{"compound": "ordered Hf₀.₂₅Zr₀.₇₅O₂", "space_group": "I4̄2m, tetragonal", "system": "substitutional Nb on the Hf site", "method": "r²SCAN with HSE06 band edges", "acceptor ionization energy (0/1−) [eV]": 4.48}
{"compound": "MgHg3S4", "space_group": "P-43m", "system": "Hg vacancy", "method": "HSE06", "remark": "further charges may be stable", "trap level Et − Ev (4+/2+) [eV]": 0.48, "trap depth Ec − Et (4+/2+) [eV]": 0.89, "trap level Et − Ev (2+/0) [eV]": 0.74, "trap depth Ec − Et (2+/0) [eV]": 0.62, "trap level Et − Ev (0/2−) [eV]": 0.90, "trap depth Ec − Et (0/2−) [eV]": 0.47}
{"compound": "Sr2GaAlSe5", "space_group": "Cmc21", "system": "Li on Sr's site, site 4a at 0 0.12 0", "method": "HSE06", "remark": "further charges may be stable", "trap level Et − Ev (1+/0) [eV]": 0.09, "donor ionization energy (1+/0) [eV]": 2.18, "acceptor ionization energy (0/1−) [eV]": 0.30, "trap depth Ec − Et (0/1−) [eV]": 1.96}
{"compound": "amorphous SiN (atomic ratio Si:N = 42.9:57.1)", "system": "interstitial Ru, site-to-site average", "method": "HSE06", "remark": "this method failed its lab check in oxides; a learned potential made the glass; often metastable", "trap level Et − Ev (3+/2+) [eV]": -0.10, "trap depth Ec − Et (3+/2+) [eV]": 4.31}
{"compound": "α-Al2O3", "space_group": "R-3c", "system": "La on Al's site next to Zn on Al's site", "method": "PBE0", "remark": "La_Al–Zn_Al(+3) may not be converged; the host may rearrange around La_Al–Zn_Al(+2); the host may rearrange around La_Al–Zn_Al(+3)", "trap level Et − Ev (3+/2+) [eV]": 0.42}
{"compound": "GaNbO₆Sr₂", "space_group": "I4/m, tetragonal", "system": "interstitial H", "method": "HSE06", "trap level Et − Ev (1+/1−) [eV]": 3.94, "trap depth Ec − Et (1+/1−) [eV]": 1.02}
{"compound": "GeTe₆Ti", "space_group": "C2/m, monoclinic", "system": "substitutional Br on the Te site, Wyckoff position 4i (0.35, 0, 0.98)", "method": "r²SCAN+rVV10 with HSE06 band edges", "remark": "further charges may be stable", "trap level Et − Ev (1+/1−) [eV]": 0.54, "trap depth Ec − Et (1+/1−) [eV]": 0.02}
{"compound": "delafossite AgInO2", "space_group": "R-3m", "system": "interstitial H", "method": "r²SCAN with HSE06 band edges", "trap level Et − Ev (1+/0) [eV]": 1.56, "donor ionization energy (1+/0) [eV]": 0.06}
{"compound": "tetragonal BaMoO₄", "system": "substitutional Cl on the O site", "method": "r²SCAN with HSE06 band edges", "trap level Et − Ev (1+/0) [eV]": 3.64, "donor ionization energy (1+/0) [eV]": 1.95}
{"compound": "wurtzite ZnO", "space_group": "P63mc", "system": "Mn on Zn's site", "method": "HSE06", "trap level Et − Ev (2+/1+) [eV]": 0.10, "trap depth Ec − Et (2+/1+) [eV]": 2.43, "trap level Et − Ev (1+/0) [eV]": 1.03, "donor ionization energy (1+/0) [eV]": 1.49}
{"compound": "LiO₂Rb₅Te", "space_group": "P4/mmm, tetragonal", "system": "substitutional Mg on the Li site", "method": "HSE06", "trap level Et − Ev (1+/0) [eV]": 1.31, "donor ionization energy (1+/0) [eV]": 0.64}
{"compound": "CCa₄N₄", "space_group": "Pnma, orthorhombic", "system": "missing N atom, Wyckoff position 4c at (0.5, 0.25, 0.62)", "method": "r²SCAN with HSE06 band edges", "remark": "further charges may be stable", "trap level Et − Ev (2+/1+) [eV]": 1.17, "trap depth Ec − Et (2+/1+) [eV]": 1.62}
{"compound": "Zn5SeS4", "space_group": "I-4m2", "system": "Zn vacancy, site 4e at 0 0 0.2", "method": "HSE06", "remark": "further charges may be stable", "trap level Et − Ev (2+/0) [eV]": 0.38, "trap depth Ec − Et (2+/0) [eV]": 2.67, "acceptor ionization energy (0/1−) [eV]": 0.93, "trap depth Ec − Et (0/1−) [eV]": 2.11, "trap level Et − Ev (1−/2−) [eV]": 1.08, "trap depth Ec − Et (1−/2−) [eV]": 1.96}
{"compound": "amorphous O-Si (33.3 at.% Si, balance O)", "system": "substitutional B on the Si site, site-to-site average", "method": "r2SCAN", "remark": "the same calculation in HSE06 failed its lab check; a learned potential made the glass", "acceptor ionization energy (0/1−) [eV]": 1.58}
{"compound": "CuLa₃Se₇Si", "space_group": "P6₃, hexagonal", "system": "substitutional Mg on the Cu site", "method": "HSE06", "remark": "further charges may be stable", "trap level Et − Ev (1+/0) [eV]": 2.23, "donor ionization energy (1+/0) [eV]": 0.04}
{"compound": "ordered Mg₀.₅Cd₀.₅O", "space_group": "Cm, monoclinic", "system": "missing Mg atom, 2a site at (0, 0, 0)", "method": "r²SCAN with HSE06 band edges", "remark": "further charges may be stable", "trap level Et − Ev (1−/2−) [eV]": 1.97, "trap depth Ec − Et (1−/2−) [eV]": 0.46}